DFT results

Y7Cu2Te2 (Imm2) by r2SCAN → elastic stiffness constant C11 100 GPa, elastic stiffness constant C12 43.9 GPa, elastic stiffness constant C13 37.2 GPa, elastic stiffness constant C22 106 GPa, elastic stiffness constant C23 41.6 GPa, elastic stiffness constant C33 91.1 GPa
Sn3In4O12 (No. 1) by r2SCAN → hull distance 40 meV/atom, E_coh 4.63 eV atom⁻¹, ρ_calc 7.24 g/cm³, formation enthalpy with spin-orbit coupling -1.814 eV atom⁻¹ [measured: Sn3In4O12 (rhombohedral, R-3): density 7.303 g/cm³ (calculated from X-ray cell)]
Nb2TiSi2 (No. 127) by PET-MAD-S 1.6 (machine-learned potential) → softest optical mode frequency at q = 0 (negative if unstable) 156.2 cm-1
LaZnInS3 (Pnma) by r2SCAN → centroid of the occupied In 5s PDOS (E_VBM = 0) -2.86 eV, number of electrons in occupied 5p states per In atom 1.0, number of electrons in occupied 3p states per S atom 4.8, centroid of the occupied S 3p PDOS (E_VBM = 0) -2.80 eV